First-principles data

crystal  space group  method  result
Mn2Ga6P  R-3m, No. 166  r²SCAN  volume of the conventional unit cell (hexagonal axes) 504.6 Å³; number of formula units Z 3; volume per atom 18.69 Å³
NbRu4Ge3  I4/mmm, No. 139  GAM  volume of the conventional unit cell (Z = 2) 226.7 Å³
rutile HfO2  -  r2SCAN+D3(BJ)-ATM  volume of the conventional unit cell (6 atoms) 75.07 Å³
Tl2AgSbTe4  I-42m, No. 121  r2SCAN+rVV10  volume of the conventional unit cell (16 atoms) 509.6 Å³; volume per atom 31.85 Å³
W3Te  Pm-3n, No. 223  MS-PBEl  volume of the conventional unit cell (Z = 2) 134.5 Å³; volume per atom 16.81 Å³
C6H4Au2Cl6N2S2  C2/c  r2SCAN+rVV10  volume of the conventional unit cell (Z = 4) 1564 Å³
CdHg3S4  P-43m  BLYP  volume of the conventional unit cell 228.6 Å³; number of formula units Z 1; volume per atom 28.57 Å³
ZnMoO4  P2/c  HSE  volume of the conventional unit cell 132.2 Å³; number of formula units Z 2
Zr6N7  R3, No. 146  r²SCAN  volume of the conventional unit cell (hexagonal axes, 39 atoms) 463.3 Å³
CaCoGe3  I4mm  r²SCAN  volume of the conventional unit cell 178.2 Å³; number of atoms in the cell 10
Sb4As3  R-3m, No. 166  r2SCAN+rVV10  volume of the conventional unit cell (hexagonal axes) 1123 Å³; number of formula units Z 6; volume per atom 26.73 Å³
ordered CdS0.25Se0.75  Pmm2, No. 25  PET-OMat-S+D3(BJ) (machine-learned potential)  volume of the conventional unit cell (8 atoms) 222.2 Å³
TiFe2Al  Fm-3m  PET-OMat-S (machine-learned potential)  volume of the conventional unit cell 197.4 Å³; number of atoms in the cell 16
NaPbLaSe3  Cmcm, No. 63  HSE  volume of the conventional unit cell 691.4 Å³; number of atoms in the cell 24
Fe4PdNi7  Cmmm  r²SCAN  volume of the conventional unit cell 274.0 Å³; number of atoms in the cell 24
L12 Ni3Fe  Pm-3m, No. 221  MACE-MPA-0 (machine-learned potential)  volume of the conventional unit cell 44.64 Å³; number of atoms in the cell 4; volume per atom 11.16 Å³
Bi4As3S  Pm, No. 6  r2SCAN+rVV10  volume of the conventional unit cell 215.7 Å³; number of atoms in the cell 8
K2Se5  C2/m, No. 12  r2SCAN+D3(BJ)  volume of the conventional unit cell 390.2 Å³; number of atoms in the cell 14; volume per atom 27.87 Å³
TlScCdF6  P312, No. 149  mBEEF  volume of the conventional unit cell 170.8 Å³; number of formula units Z 1
Ni3Ru2Os2O12  C2/m, No. 12  GGA-PBE  volume of the conventional unit cell (38 atoms) 397.5 Å³; volume per atom 10.46 Å³
Na2HgSiSSe3  Cm  r²SCAN  volume of the conventional unit cell 401.8 Å³; number of formula units Z 2
MgAu2Sn3  P-4m2  r²SCAN  volume of the conventional unit cell 141.9 Å³; number of atoms in the cell 6
SrCa2F6  P-6, No. 174  r2SCAN+rVV10  volume of the conventional unit cell 114.1 Å³; number of atoms in the cell 9
ZrMn6AlSn5  P-6m2, No. 187  r²SCAN  volume of the conventional unit cell 235.4 Å³; number of atoms in the cell 13